Computed values

| crystal | space group | theory | remark | result |
|---|---|---|---|---|
| K2PbPBr | Cmmm | PBE | doubtful: the k-mesh, or the interpolation on it, may be too coarse | cell volume V (Z = 2) 367.6 Å³; volume per atom 36.76 Å³ |
| MgGe$_4$Se$_5$ | C2/m, #12 | SevenNet-l3i5 (machine-learned potential) | - | unit-cell volume 455.0 Å³; number of atoms in the cell 20 |